Simulation summary

- orthorhombic GeS [Pnma], +1.8% shear strain between [010] and [001]: LDA onset energy of strong light absorption (abs. coeff. 10/μm) 1.830 eV, R(589 nm) 44.13 %, real part of the complex refractive index at 589 nm 4.660, real part of the complex refractive index at 193 nm 1.234, 193 nm extinction coefficient 2.466 [expt.: unstrained GeS (Pnma): refractive index = 3.267 (at 589 nm)]
- Zn2C [Fm-3m]: LDA onset energy of strong light absorption (abs. coeff. 10/μm) 1.598 eV, R(589 nm) 40.78 %, real part of the complex refractive index at 589 nm 4.232, 589 nm extinction coefficient 1.100, real part of the complex refractive index at 193 nm 2.188, 193 nm extinction coefficient 3.103
- SSeSi [P21/c, no. 14], +1% uniaxial strain along [001]: HSE06+D3 onset energy of strong light absorption (abs. coeff. 10/μm) 4.366 eV, R(589 nm) 14.75 %, real part of the complex refractive index at 589 nm 2.247, 589 nm extinction coefficient 0.000, real part of the complex refractive index at 193 nm 2.890, 193 nm extinction coefficient 1.073
- Cl4I2Rb2Sn [I4/mmm, no. 139]: DD-r2SCANH onset energy of strong light absorption (abs. coeff. 10/μm) 4.756 eV, R(589 nm) 7.731 %, real part of the complex refractive index at 589 nm 1.770, 589 nm extinction coefficient 0.000, real part of the complex refractive index at 193 nm 1.954, 193 nm extinction coefficient 0.047
- AsKNaRb [P63mc, no. 186]: r2SCAN onset energy of strong light absorption (abs. coeff. 10/μm) 1.896 eV, R(589 nm) 34.59 %, real part of the complex refractive index at 589 nm 3.357, 589 nm extinction coefficient 1.244, real part of the complex refractive index at 193 nm 0.736, 193 nm extinction coefficient 0.868
- GeMg2O6Sn [Amm2, no. 38], 2 + 2 superlattice: revM11 onset energy of strong light absorption (abs. coeff. 10/μm) 10.64 eV, R(589 nm) 5.533 %, real part of the complex refractive index at 589 nm 1.615, 589 nm extinction coefficient 0.000, real part of the complex refractive index at 193 nm 1.685, 193 nm extinction coefficient 0.000
- tetradymite-type Bi2Se2Te, +3.6% uniaxial strain along [0001], other dimensions held: rev-vdW-DF2 onset energy of strong light absorption (abs. coeff. 10/μm) 1.196 eV, R(589 nm) 64.06 %, real part of the complex refractive index at 589 nm 5.382, 589 nm extinction coefficient 4.377, real part of the complex refractive index at 193 nm 1.091, 193 nm extinction coefficient 1.095
- SbAlO3 [R3m]: r2SCAN onset energy of strong light absorption (abs. coeff. 10/μm) 3.877 eV, R(589 nm) 15.14 %, real part of the complex refractive index at 589 nm 2.274, 589 nm extinction coefficient 0.000, real part of the complex refractive index at 193 nm 2.153, 193 nm extinction coefficient 1.362
- Cl6K2NaY [R-3, no. 148], +3% biaxial strain in the (0001) plane, other dimensions held: HSE06 onset energy of strong light absorption (abs. coeff. 10/μm) 6.871 eV, R(589 nm) 5.294 %, real part of the complex refractive index at 589 nm 1.598, 589 nm extinction coefficient 0.000, real part of the complex refractive index at 193 nm 1.997, 193 nm extinction coefficient 0.001
- BCNa [P63/mmc, no. 194]: r2SCAN onset energy of strong light absorption (abs. coeff. 10/μm) 1.639 eV, R(589 nm) 28.73 %, real part of the complex refractive index at 589 nm 2.920, 589 nm extinction coefficient 1.010, real part of the complex refractive index at 193 nm 2.298
- Cl6InY [C2/c, no. 15]: HLE17 onset energy of strong light absorption (abs. coeff. 10/μm) 4.621 eV, R(589 nm) 8.000 %, real part of the complex refractive index at 589 nm 1.789, 589 nm extinction coefficient 0.000, real part of the complex refractive index at 193 nm 1.783, 193 nm extinction coefficient 0.877